| compound | symmetry | theory | remark | result |
|---|---|---|---|---|
| orthorhombic Ni2Pd5Pt5Si6 | Amm2 | DFT-PBE | - | conventional cell volume (Z = 2) 508.7 Å³; volume per atom 14.13 Å³ |
| monoclinic Rb2NaLuBr6 | P21/c | r²SCAN+rVV10 | - | unit-cell volume (Z = 2) 659.0 Å³ |
| orthorhombic KAgNi2F6 | Pmc21 | r²SCAN+U | - | volume of the unit cell 250.2 Å³; number of formula units Z 2; volume per atom 12.51 Å³ |
| tetragonal K2CuCl4 | I4/mmm | DFT (r2SCAN) | - | unit cell volume (14 atoms) 408.8 Å³ |
| hexagonal ZnAg3 | P63/mmc | SevenNet-l3i5 (machine-learned potential) | - | unit cell volume (Z = 2) 137.2 Å³ |
| EuIr4Ge2 | Cmmm | DFT (r2SCAN) | - | volume of the unit cell 236.2 Å³; number of atoms in the cell 14 |
| CuPt-ordered InGaP2 | R3m | DFT (r2SCAN) | - | conventional cell volume (hexagonal axes) 275.9 Å³; number of formula units Z 3 |
| monoclinic AgPHSF | P21/c | DFT (r2SCAN) | - | cell volume V 693.2 Å³; number of formula units Z 8; volume per atom 17.33 Å³ |
| hexagonal magnesium silicon nitride | P-6m2 | DFT (LDA) | - | volume of the unit cell (Z = 1) 50.40 Å³ |
| tetragonal Sc3Co2Ga | P4/mmm | HSE03 | doubtful | volume of the conventional unit cell 104.2 Å³; number of formula units Z 1; volume per atom 17.37 Å³ |
| tetragonal Au2CuSnTe4 | I-42m | DFT (r2SCAN) | - | unit-cell volume 484.8 Å³; number of formula units Z 2 |
| V2CuRuNi2Ga2 | C222 | HISS | doubtful: it relaxed to a cell whose proportions differ from the given one's by over 8% | cell volume V (Z = 2) 198.1 Å³ |
| tetragonal La2GeS | P4/mmm | r²SCAN+rVV10 | - | unit-cell volume (Z = 1) 111.7 Å³ |
| CoFe2 | Cmmm | MACE-MPA-0 (machine-learned potential) | - | volume of the unit cell 140.6 Å³; number of formula units Z 4; volume per atom 11.72 Å³ |
| Li3NbV2Co3Al3 | Imm2 | hybrid DFT (HSE06) | - | cell volume (24 atoms) 286.7 Å³ |
| orthorhombic In3Al2AsSb4 | Imm2 | DFT (r2SCAN) | - | cell volume V 626.4 Å³; number of formula units Z 2 |